Computed values

hexagonal BPd₂ in P6₃/mmc by PBEsol -> D(E) averaged from about 0.2 eV below to about 0.2 eV above EF 0.521 states/eV per atom
tetragonal Ag₃MgSn₄Sr₂ in P4̄m2 by r²SCAN -> perceptual lightness L* 72, a* (CIELAB colour) 3, CIELAB b* -2, chroma C* 3
orthorhombic ClI₄Rb₅ in Immm by r2SCAN+rVV10 -> first-neighbor distance r(Rb–Cl) 3.35 angstrom, first-neighbor distance r(Rb–I) 3.58 angstrom
orthorhombic HfO₁₂Ti₅ in Cmmm, (100) facet by r²SCAN -> VBM depth below vacuum 7.61 eV
rhombohedral CdPb₃Te₄ in R3̄m, under biaxial strain of -2.4% in the (0001) plane by HSE06 -> volume per atom 32.1 Å3/atom
hexagonal As₇Ca₂Mn₁₂ in P6̄ by r²SCAN -> Ca-3d N(EF) per eV per Ca atom 0.25, Mn-3d N(EF) per eV per Mn atom 0.52, As-4s N(EF) per eV per As atom 0.010, As-4p N(EF) per eV per As atom 0.10
tetragonal BCCoHf in P4/nmm by r²SCAN -> Hf-5d N(EF) per eV per Hf atom 0.14, Co-3d N(EF) per eV per Co atom 0.68, B-2p N(EF) per eV per B atom 0.037, C-2p N(EF) per eV per C atom 0.056
orthorhombic AlScSr₂Te₅ in Cmc2₁ by r2SCAN+rVV10 -> Sc-site Vzz -0.73 ×10²¹ V/m², quadrupole asymmetry parameter for scandium 0.77, Sc quadrupolar coupling constant CQ (absolute value) 3.89 MHz, Sc NQR frequency ν_NQR (highest line) 0.781 MHz, Al-site Vzz -1.24 ×10²¹ V/m², quadrupole asymmetry parameter for aluminum 0.63
tetragonal HfMoNiSi₂ in I4̄m2 by r²SCAN -> lowest zone-center optical phonon frequency (negative if imaginary) 73.38 1/cm
cubic Co₇Nb in Fm3̄m by r²SCAN -> ħω_p 3.69 eV, Fermi velocity vF (rms) 2.88 ×10⁵ m/s, interconnect figure of merit ρλ 13.9 ×10⁻¹⁶ Ω m², charge-current spin polarization Pj -34 %
monoclinic Tl₂(C₂H₂O₄)(C₂O₄) in P2₁/c by r2SCAN+rVV10 and r2SCAN -> conduction-band Fröhlich electron–phonon coupling constant 6.78, αh 8.91, averaged LO-phonon energy ELO 34 meV
rhombohedral lithium hexachloroniobate in R3̄, Li-site vacancy (VLi) by r2SCAN+rVV10 with HSE06 band edges (remark: The perfect crystal gains by a distortion that a defect or a carrier set off in another calculation, so it is probably unstable at 0 K, and these numbers are for the undistorted form) -> free-to-bound emission linewidth at 300 K (electron capture in charge state 0) 0.65 eV